With the study of a molecule's splitting in DFT (r2SCAN, on a path from the gas that only a learned potential relaxed), we obtain for Ti5TaC3 (010) (space group C2/m, monoclinic) (remark: on (010)) a ΔE‡_diss from H2(g) (r²SCAN) of 0 eV. Calculations on PrRh2Zn4 (110) (space group P42/mnm, tetragonal) with DFT-r2SCAN (remark: on (110), nearest to Rh) yield a ΔE‡_diss from H2(g) (r²SCAN) of 0.031 eV.